Calculations on MgSO4 [Pmn2_1, #31] with GGA-PBEsol yield a conventional cell volume of 128.4 Å³, a number of atoms in the cell of 12 and a volume per atom of 10.70 Å³.

With MACE-MPA-0 (machine-learned potential), we obtain for RuCu3Al4 [P4/mmm] a conventional cell volume (8 atoms) of 106.3 Å³.

With GGA-PBEsol, we obtain for HfTi3O8 [Cmmm] a conventional cell volume of 260.2 Å³ and a number of formula units Z of 2.

Calculations on AgCo2Te4 [Fd-3m, #227] with r²SCAN yield a conventional cell volume (Z = 8) of 1318 Å³.

Calculations on Mn3SBr2Cl3 [P1, #1] with r²SCAN+rVV10 yield a conventional cell volume (Z = 1) of 208.2 Å³ and a volume per atom of 23.13 Å³.

Calculations on GaRuO4 [P2/c] with r²SCAN yield a conventional cell volume of 122.0 Å³ and a number of atoms in the cell of 12.

Calculations on LiInSb [P-3m1, #164] with PET-OMat-S (machine-learned potential) yield a conventional cell volume (Z = 2) of 172.3 Å³.

Calculations on LiAlH4 [I41/a] with r²SCAN yield a conventional cell volume of 214.2 Å³ and a number of atoms in the cell of 24.

Calculations on Fe7Al3 [P4/mmm, #123] with r²SCAN yield a conventional cell volume of 246.6 Å³, a number of atoms in the cell of 20 and a volume per atom of 12.33 Å³.

Calculations on YScSe2 [R3m, #160] with r²SCAN yield a conventional cell volume (hexagonal axes, 12 atoms) of 268.9 Å³ and a volume per atom of 22.41 Å³.

Calculations on Y3Co2B2N3 [I4/mmm] with r²SCAN yield a conventional cell volume (Z = 2) of 238.0 Å³.

Calculations on Cs7Co3O10 [P1] with r²SCAN+U yield a conventional cell volume of 480.4 Å³ and a number of formula units Z of 1.

With GGA-PBEsol, we obtain for Al4O4TeSe [Cmmm, #65] a conventional cell volume (20 atoms) of 258.4 Å³.

Calculations on La3Tl3S3TeSe2 [Cm] with r²SCAN+SOC yield a conventional cell volume (24 atoms) of 765.0 Å³.

With r²SCAN+rVV10, we obtain for CsCu3Te2 [P-3m1, #164] a conventional cell volume (6 atoms) of 198.1 Å³.

Calculations on CrRhIr [I4mm, #107] with r²SCAN yield a conventional cell volume (6 atoms) of 81.90 Å³ and a volume per atom of 13.65 Å³.

Calculations on CsRbF4 [Cmmm] with HISS+SOC yield a conventional cell volume of 241.1 Å³, a number of formula units Z of 2 and a volume per atom of 20.09 Å³.

Calculations on AlB2-type HoB2 with PBE0 yield a conventional cell volume (Z = 1) of 35.40 Å³.

Calculations on LaYSbO2 [I4mm, #107] with MACE-MPA-0 (machine-learned potential) yield a conventional cell volume (Z = 2) of 213.1 Å³.

With r²SCANh, we obtain for gurimite (Ba3V2O8) a conventional cell volume (hexagonal axes, 39 atoms) of 616.2 Å³ and a volume per atom of 15.80 Å³.

With PET-OMat-S (machine-learned potential), we obtain for Ti4C3 [R3m, #160] a conventional cell volume (hexagonal axes, 21 atoms) of 244.7 Å³.

With r²SCAN, we obtain for Nb2TcRhAs2 [P2_1/m, #11] a conventional cell volume (12 atoms) of 186.1 Å³.

Calculations on Mn7Sn(PO4)12 [P1, #1] with r²SCAN+U yield a conventional cell volume of 783.4 Å³, a number of formula units Z of 1 and a volume per atom of 11.52 Å³.

With r²SCAN+SOC, we obtain for B1 PbS a conventional cell volume (Z = 4) of 210.7 Å³.